{"formula": "SrAg4Sb2", "sg": "R-3m", "case": "+3% uniaxial strain along [11-20], other dimensions held", "xc": "PET-OMat-S (machine-learned potential)", "lowest optical phonon at the zone centre (negative if imaginary) [cm⁻¹]": 23.11}
{"formula": "Tl2PbI4", "sg": "C2/m", "xc": "MACE-MPA-0 (machine-learned potential)", "lowest optical phonon at the zone centre (negative if imaginary) [cm⁻¹]": 17.86}
{"formula": "InGa3P2As2", "sg": "R3m", "case": "+1.12% shear, axes [0001] and [1-100]", "xc": "GFN1-xTB (tight binding)", "lowest optical phonon at the zone centre (negative if imaginary) [cm⁻¹]": 32.70}
{"formula": "ScAlWO6", "sg": "P-31c", "xc": "HSE06 hybrid DFT", "lowest optical phonon at the zone centre (negative if imaginary) [cm⁻¹]": 36.47}
{"formula": "Y3GaSe2", "sg": "Immm", "xc": "r2SCAN meta-GGA", "lowest optical phonon at the zone centre (negative if imaginary) [cm⁻¹]": 95.96}
{"formula": "Mn2NiPt9", "sg": "P-3m1", "case": "+2.4% biaxial strain parallel to (0001), zero out-of-plane strain", "xc": "r2SCAN meta-GGA", "lowest optical phonon at the zone centre (negative if imaginary) [cm⁻¹]": -41.26}
{"formula": "Mg2Zn3Se4Te", "sg": "Imm2", "case": "external pressure of 8 GPa", "xc": "r2SCAN meta-GGA", "lowest optical phonon at the zone centre (negative if imaginary) [cm⁻¹]": 31.89, "mean electronic relative permittivity": 5.684, "long-wavelength refractive index (mean over directions)": 2.384}
{"formula": "Ba2SrCl6", "sg": "P-62m", "xc": "PBE0-1/3+SOC", "lowest optical phonon at the zone centre (negative if imaginary) [cm⁻¹]": 50.50}